First-principles data

| compound | symmetry | theory | result |
|---|---|---|---|
| Cd2AgIn | #216 | vdW-DF-cx | unit cell volume (Z = 4) 334.1 Å³ |
| Ti4CuZn | #123 | r2SCAN+SOC | cell volume V 93.82 Å³; number of atoms in the cell 6 |
| Zn3TeS2 | #144 | r2SCAN+rVV10 | unit cell volume 395.8 Å³; number of formula units Z 3; volume per atom 21.99 Å³ |
| CuZn2Ga | #59 | DFT-r2SCAN | unit cell volume 111.7 Å³; number of formula units Z 2 |